Simulation summary

DFT-r2SCAN run on KGaF3 (space group P-1, triclinic) finished: unit cell volume (Z = 2) = 172.2 Å³, volume per atom = 17.22 Å³